Q: What does r2SCAN+U give for CrPa(AsO4)2 in Cm?
A: The volume is 13.2 Å³ per atom.

Task: estimate the r2SCAN+U+rVV10 result for HgVCl3 in P-1, #2.
Answer: volume 26.2 Å³ per atom